[vdW-DF3-opt1] rhombohedral As3Se4 (space group R-3m), freestanding sheet, layer number N = 1: energy of cleavage = 0.35 J/m²
[r2SCAN+D3(BJ)] trigonal yttrium gallium iodide (YGaI) (space group P-3m1), freestanding sheet, layer number N = 1: energy of cleavage = 0.25 J/m²
[PET-OMAD-S+D3(BJ) (machine-learned potential)] triclinic ZrS2IBr (space group P-1), freestanding sheet, 2L: energy of cleavage = 0.43 J/m²
[r2SCAN+D4+SOC] rhombohedral indium monotelluride (InTe) (space group R-3m), freestanding sheet, layer number N = 1: energy of cleavage = 0.19 J/m²